DFT results

Within r2SCAN+rVV10 with HSE06 band edges, P4/mmm FePt(001) on Fm-3m SnF3(100) (remark: this method failed a lab check: a barrier's change between two metals on one substrate) is found to have an n-type SBH of 0.38 eV and a p-type SBH of 3.59 eV. Within r2SCAN, rhombohedral BiAgY₄S₈ (#160) is found to have an ordinary refractive index of 2.426 and a refractive index for light polarized along the c axis of 2.485. Within HSE06, a N-on-Se substitution in monoclinic LiAsSe₂ (#9) (4a (0.26, 0.29, 0.28)) is found to have a (+/-) thermodynamic transition level above the valence band edge of 0.51 eV and a (+/-) thermodynamic transition level below the conduction band edge of 0.78 eV. Within r2SCAN, tetragonal Pt₂PdRh₉ (#123) is found to have a net spin moment of 0.18 μB/atom.